DFT results

ScCuCaTe₂Se (space group Cmcm) / r2SCAN + spin-orbit coupling (remark: The undoped crystal's own electrons and holes change the coefficient by 10 μV/K or more up to 10¹⁸ per cm³ at 600 K and up to 10¹⁹ at 900 K, and the second set's often at heavier doping and lower temperature too. Those values hang on the gap, and on giving electrons and holes the same relaxation time. r2SCAN usually makes a gap too narrow. HSE06 gives these bands a gap of 0.84 eV) / ratio of a-axis electrical conductivity to relaxation time at 300 K without doping 0.00050 ×10¹⁸ per Ω m s / ratio of a-axis electrical conductivity to relaxation time at 600 K without doping 0.087 ×10¹⁸ per Ω m s / ratio of a-axis electrical conductivity to relaxation time at 900 K without doping 0.66 ×10¹⁸ per Ω m s / σbb/τ at zero doping and T = 300 K 0.00022 ×10¹⁸ per Ω m s / σbb/τ at zero doping and T = 600 K 0.041 ×10¹⁸ per Ω m s / σbb/τ at zero doping and T = 900 K 0.31 ×10¹⁸ per Ω m s
SnCr₂Tl₂S₆ (space group P3̄1m) / r2SCAN / DOS effective mass md* of the conduction band 0.78 mₑ / effective density of states at the conduction band edge at 300 K 1.7e+19 per cm³ / energy separation to the next conduction band of the same spin 0.35 eV / mh* 0.53 mₑ / hole density-of-states effective mass 1.1 mₑ / Nv at 300 K 3e+19 per cm³
hcp Ag (space group P6₃/mmc) / r2SCAN / average linear CTE at 100 K 17.0 10⁻⁶/K / average linear CTE at 200 K 19.7 10⁻⁶/K / average linear CTE at 300 K 20.0 10⁻⁶/K / average linear CTE at 400 K 20.0 10⁻⁶/K / average linear CTE at 500 K 21.0 10⁻⁶/K / average linear CTE at 700 K 21.0 10⁻⁶/K [observed: Ag (Fm-3m): linear thermal expansion coefficient 19 10⁻⁶/K (298 K)]
MnMo₃ (space group Pm3̄n), double counting: fixed, bands: r2scan, kelvin: 600 / r2SCAN+DMFT at 600 K with a fixed double counting / minimum of the magnetic-ion character at the VBM and at the CBM (DMFT, 0 if gapless or if the gap is set by a wide band) 0.00 %
InSe₂ (space group Cmcm) / r2SCAN / bulk resistivity times mean free path along the axis where the product is largest 405 ×10⁻¹⁶ Ω m²
TiMg₁₄Y (space group Pm) / r2SCAN / net magnetic moment μ 0.00 Bohr magnetons per atom
Cs3(O2)2 (space group Fdd2) / r2SCAN+rVV10 / mean atomic volume 23.5 A^3/atom
GaBeLiCl₄ (space group P2₁/m) / r2SCAN+rVV10 / Be quadrupolar coupling magnitude 0.076 MHz / highest ν_NQR(Be) 0.039 MHz / principal component of the electric field gradient at the gallium site -1.68 ×10²¹ V/m² / asymmetry parameter of the electric field gradient at Ga 0.20 / Ga quadrupolar coupling magnitude 6.95 MHz / highest ν_NQR(Ga) 3.50 MHz
ZnAg₂Sc (space group Cmcm) / PBEsol / mean density of states in a window of roughly ±0.2 eV centred on EF 0.587 states/eV per atom
CrRbSe₂ (space group P3̄m1) / r2SCAN / largest single-site spin moment (m_max) 3.210 μB
Hg₂MgS₃ (space group Cmc2₁) / r2SCAN and r2SCAN+rVV10 (remark: signs depend on the cell's orientation) / Pockels coefficient r33 -9.70 pm/V / Pockels coefficient r23 5.58 pm/V / Pockels coefficient r42 4.11 pm/V / Pockels coefficient r51 3.68 pm/V / Pockels coefficient r13 3.39 pm/V
quartz (SiO₂) (space group P3₂21), (C_Si + v_Si) complex / HSE06 (remark: C_Si–v_Si(-4) may not be converged; C_Si–v_Si can rearrange into a lower defect; some electrons of C_Si(-2) may be the host's own; the host may rearrange around C_Si(-2); v_Si(-4) may not be converged) / binding energy of the complex for EF at the CBM (positive = bound) 0.59 eV
Cu₇Ni (space group I4/mmm) / PBEsol / C33 218.4 GPa / C44 100.8 GPa / Poisson's ratio (Voigt–Reuss–Hill average) 0.337 / polycrystalline P-wave velocity 5.296 km s⁻¹ / isotropic aggregate VS 2.628 km s⁻¹ / θD from elastic constants 392.9 K
HgCu₂GeS₂Se₂ (space group C2) / HSE06 / mean atomic volume 21.8 A^3/atom
Ru(0001) on BaF₂(110) / r2SCAN+rVV10 with HSE06 band edges / ΦBn 3.47 eV
Ni(001) on Ca-terminated CaZrO₃(010) / r2SCAN+rVV10 (remark: this method failed a lab check: a work of adhesion's change between two substrates) / work of separation W_sep 1.53 J/m^2 / work of adhesion (capped at twice the metal surface energy) 1.53 J/m^2 / equilibrium contact angle 118 degrees